First-principles data

Ga4Zr3Sn4O20 (C2/m) by DFT-r2SCAN → volume 12.1 Å³/atom
Ca2H (R-3m), ISPIN = 1 by DFT-r2SCAN → volume 25.4 Å³/atom
perovskite Ti3AlC by DFT-r2SCAN → density of states within about 0.2 eV of the Fermi level 0.565 states/eV per atom, Drude plasma energy (mean over directions) 3.160 eV, resistivity times mean free path, ρλ (mean over directions) 16.29 10⁻¹⁶ Ω m²
BiRhS (P213) by r2SCAN+D4 → density 9.78 g/cm³, energy above competing phases -75 meV/atom; vs measured: density = 9.88 g/cm³ (pyrite-type derivative, 298 K, X-ray density)
KLiZnS2 (I-4m2) by G₀W₀@r2SCAN, before the exciton → theoretical band gap by G0W0, before the exciton 4.42 eV
SrMg2Ag2 (I4/mmm) by DFT-r2SCAN → resistivity at 300 K of a square wire 8 nm wide in r2SCAN 19.7 μΩ cm
CaCd2S3 (Cmmm) by AM05 → theoretical band gap 0.00 eV
Co2Fe2O7 (C2) by r2SCAN+U → density 3.89 g/cm³
CsKZrF6 (P3m1) by DFT-r2SCAN → density 3.85 g/cm³, energy above competing phases 34 meV/atom, cohesive energy 5.05 eV/atom
In2Al2AsP3 (Pc) by DFT-r2SCAN → density 3.98 g/cm³, energy above competing phases 24 meV/atom, cohesive energy 3.67 eV/atom
Co2Ga5Ge (C2/m) by DFT-r2SCAN → centre of the filled Co d states -2.54 eV
Zr2TaCN2 (P-3m1) by PBEsol, quasi-harmonic to first order → mean linear thermal expansion at 300 K by PBEsol 7.6 10⁻⁶/K, mean linear thermal expansion from 300 to 1000 K by PBEsol 8.7 10⁻⁶/K, mean Grüneisen parameter at 300 K by PBEsol 2.23
IrSbS (Pmn21), temperature: 300 by DFT-r2SCAN → share of the heat-carrying phonons' scattering that is by four-phonon collisions at 300 K by the Boltzmann equation in r2SCAN 3 %, free path beyond which half of the heat is carried at 300 K by the Boltzmann equation in r2SCAN 128.3 nm
Ca5Au2 (C2/c) by r2SCAN+rVV10 → density 4.52 g/cm³, energy above competing phases -6 meV/atom, cohesive energy 3.21 eV/atom, states at Fermi level 0.77 per eV per atom
ZrTa7SeS (P4/nmm) by DFT-PBE → net moment 0.00 μB/atom
AgCuAl2 (P-6m2) by DFT-PBEsol → density of states within about 0.2 eV of the Fermi level 0.256 states/eV per atom, mean Fermi velocity 8.414 10⁵ m/s, shear modulus (Hill average) 42.40 GPa, Young's modulus (Hill average) 113.2 GPa, elastic constant C11 165.0 GPa, elastic constant C12 88.29 GPa
LaRuB2 (Pnma), (101) face by DFT-PBE → surface energy 1.08 J/m2
LiGaO2 (I-42d) by DFT-HSE06 → theoretical band gap 5.08 eV; vs measured: LiGaO2 (Pna21): band gap = 5.2 eV
wurtzite AlN (P63mc) by PBEsol+D3(BJ) → hole mass (harmonic mean over directions) 0.677 m_e
BaPdH2 (P4/mmm) by DFT-r2SCAN → net moment 0.00 μB/atom
BaMg2BiAs (C2/m) by DFT-PBEsol → density 5.256 g/cm³, mean distance to the nearest neighbour 2.891 Å, lattice constant a 17.70 Å, lattice constant b 4.648 Å, lattice constant c 8.081 Å, β of the conventional cell 116.7 °
MnFe3As2 (P4mm) by DFT-r2SCAN → density 7.23 g/cm³, energy above competing phases 30 meV/atom, cohesive energy 3.98 eV/atom, states at Fermi level 0.48 per eV per atom
Zn3PCl3 (Pm) by GW (G₀W₀@r2SCAN) → theoretical band gap 3.33 eV
NaCl-type CsF by r2SCAN+rVV10 → density 4.79 g/cm³, energy above competing phases -359 meV/atom, cohesive energy 3.75 eV/atom; vs measured: density = 4.627 g/cm³ (NaCl structure), cohesive energy = 711 kJ/mol (heats of formation)